Formula & Symmetry & Method & CIELAB lightness & Colour parameter a* & b* coordinate in CIELAB colour space & CIE 1976 a,b chroma \\
\hline
CaPt2Bi2 & P21/m & r²SCAN+rVV10 & 75 & 4 & 2 & 4 \\
Sc3Ni4Zn & R-3m, no. 166 & r²SCAN & 71 & 4 & 3 & 5 \\
Y2Cu7 & R-3m, no. 166 & r²SCAN & 82 & 3 & 9 & 9 \\
In3Te2Se & I4/mmm, no. 139 & r²SCAN+rVV10 & 66 & -7 & -21 & 22 \\
NiGaGe & R-3m, no. 166 & r²SCAN & 75 & -2 & -16 & 16 \\
Ir2B3 & C2/m, no. 12 & r²SCAN & 73 & 0.00 & 2 & 2 \\
K2ZrSnTe4 & P2/m, no. 10 & r²SCAN+rVV10 & 60 & 1 & 2 & 2 \\
CaY5Ag6 & Cmmm, no. 65 & r²SCAN & 69 & 12 & 3 & 12 \\
La3Pd9PtB2 & P-3m1, no. 164 & r²SCAN & 76 & 0.00 & 5 & 5 \\
Mn3Co & Cmcm, no. 63 & r²SCAN & 79 & 2 & -3 & 4 \\
YMgPd4Zn2 & R-3m, no. 166 & r²SCAN & 81 & 2 & 15 & 15 \\
Pd5AuSe8 & F-43m, no. 216 & r²SCAN & 78 & 3 & -1 & 3 \\
Ba2Ag3Sn6 & P-62m, no. 189 & r²SCAN & 81 & 4 & -1 & 4 \\
V2FeAl & I4/mmm, no. 139 & r²SCAN & 78 & 0.00 & -4 & 4 \\
LiSr2Si3 & Fddd & r²SCAN & 67 & -1 & -3 & 4 \\
Ca3Rh2Ga9 & Immm & r²SCAN & 80 & -1 & 4 & 4 \\